Simulation summary

KPuCl6 in C2/m
functional: r2SCAN+rVV10
cohesive energy Ec: 3.47 eV per atom
ρ: 3.52 g cm⁻³
SOC-corrected formation energy: -1.954 eV per atom

TaMo2 in Fd-3m, No. 227, in the TaV2 lattice
functional: DFT (PBEsol)
electronic DOS in a window of about ±0.2 eV centered on the Fermi energy: 1.107 states/eV per atom
Hill-averaged shear modulus GH: 68.17 GPa
modulus of elasticity (Hill average): 193.8 GPa
c11: 477.6 GPa
c12: 374.8 GPa
c44: 82.33 GPa

sinoite (Si2N2O), v_O-v_Si
functional: hybrid DFT (HSE06)
remark: v_O–v_Si(-3) may not be converged; v_O–v_Si(-4) may not be converged
(3-/4-) CTL above the VBM: 5.61 eV
(3-/4-) CTL below the CBM: 0.99 eV

Y2GaSi2 in Immm
functional: DFT (r2SCAN)
PDOS(EF) of yttrium 4d orbitals per eV per atom of Y: 0.71
PDOS(EF) of gallium 4s orbitals per eV per atom of Ga: 0.047
PDOS(EF) of gallium 4p orbitals per eV per atom of Ga: 0.20
PDOS(EF) of silicon 3p orbitals per eV per atom of Si: 0.21

SrAg2Sb2 in P4/nmm
functional: r2SCAN+rVV10
wavelength of the dip in R(λ): 660 nm
reflectance at the local minimum of the reflection spectrum: 30 %

In3AlSb4 in P-43m, Mg on In's site, in the growth that favours it most
functional: r2SCAN+rVV10 with HSE06 band edges
formation energy at the VBM for charge state 0: 0.70 eV
formation energy at the VBM for charge state -1: 0.72 eV

Y4C2BiSb in P-6m2, No. 187
functional: DFT (r2SCAN)
zz component of the C electric-field-gradient tensor in its principal axis system: 0.38 ×10²¹ V/m²
(Vxx − Vyy)/Vzz at the C site: 0.00
zz component of the Bi electric-field-gradient tensor in its principal axis system: -81.0 ×10²¹ V/m²
(Vxx − Vyy)/Vzz at the Bi site: 0.00
abs(CQ) for Bi: 826 MHz
highest nuclear quadrupole resonance frequency of bismuth: 138 MHz

LiMnS2 in Pnnm
functional: DFT (r2SCAN)
E_hull: 0.0 meV atom⁻¹
cohesive energy Ec: 3.84 eV per atom
ρ: 3.22 g cm⁻³

HfTi3N4 in Cmmm, No. 65
functional: PBEsol + SOC
phonon energy at which the cumulative resistivity at 77 K reaches 50% of its total: 22 meV

Hf2Se5 in R-3m, No. 166
functional: r2SCAN+rVV10
total magnetic moment per atom: 0.00 μB per atom

Pr(HCO2)3 in R3m
functional: DFT (r2SCAN)
conduction-band Fröhlich electron–phonon coupling constant: 3.83
Eb (electron polaron): 205 meV
polaron effective mass m*p (electron): 3.2 m_0
Fröhlich electron-phonon coupling parameter for holes: 8.90
effective longitudinal optical phonon frequency: 51 meV

HfAuIn in F-43m, No. 216
functional: DFT (r2SCAN)
formation energy from the elements: -0.52 eV per atom

Hf3CrCo8 in R3m, No. 160
functional: DFT (r2SCAN)
log-log slope of magnetic moment versus volume: 1.18
bulk modulus: 176 GPa

C16H22Cl2N2O6PdS2 in P-1, No. 2
functional: r2SCAN + SOC
valence-band spin splitting: 0.00 meV
spin-splitting parameter α of the valence band: 0.00 eV Å
conduction-electron spin splitting: 0.00 meV
conduction band spin splitting parameter αc: 0.00 eV Å

Pb2O(SeO4) in C2/m, No. 12
functional: DFT (r2SCAN)
Pb-projected mean phonon frequency: 79 cm^-1
Se-projected mean phonon frequency: 323 cm^-1
O-projected mean phonon frequency: 392 cm^-1

half-Heusler TaRuSb
functional: r2SCAN+rVV10
ρ: 11.61 g cm⁻³
energy above the lowest-energy combination of other phases: -118 meV atom⁻¹
cohesive energy Ec: 6.40 eV per atom